Cs$_2$TiCl$_4$IBr (I4mm) by BEEF-vdW (remark: doubtful) => electron effective mass m* 2.81 m0
Mg$_2$Al$_2$S$_3$Te$_2$ (P$\bar{3}$m1) by rev-vdW-DF2 => electron effective mass m* 0.34 m0